LaMn2O8Sr3 (No. 38) | r²SCAN+U | formation energy -2.91 eV per atom
barium copper sulfur fluoride (No. 129) | r2SCAN | formation energy -2.28 eV per atom
Bi2O7Si2 (No. 12) | BEEF-vdW | formation energy -2.10 eV per atom
HfTh (No. 62) | r2SCAN | formation energy 0.14 eV per atom
Li10Co2O7 (I-4m2) | r2SCAN | formation energy -1.78 eV per atom
FeMnO4Y (No. 160) | r²SCAN+U | formation energy -2.58 eV per atom
BiCdHf (No. 129) | r2SCAN | formation energy -0.17 eV per atom
Rb2HfSe3 (C2/c) | r²SCAN+rVV10 | formation energy -1.57 eV per atom
Cl2I4Pd3 (No. 98) | PBE | formation energy -0.34 eV per atom
ZnAl2O4 spinel (Fd-3m) | AM05 (remark: doubtful: it includes the strain energy of another functional's geometry) | formation energy -2.64 eV per atom [lab value: formation enthalpy -493.6 kcal/mol, or -3.058 eV/atom (gahnite, 298 K)]
Mo3P4 (No. 187) | r2SCAN | formation energy -0.63 eV per atom
AgMg2Rh (No. 225) | LDA | formation energy -0.37 eV per atom